We ran PET-MAD-S 1.6 (machine-learned potential) on Mg4SSeTe2 (No. 8) and found that its unit-cell volume is 460.7 Å³ and its number of formula units Z is 2.

When LaCoIn4 (Cmcm) is calculated with GGA-PBEsol, the unit-cell volume is 530.9 Å³ and the number of atoms in the cell is 24.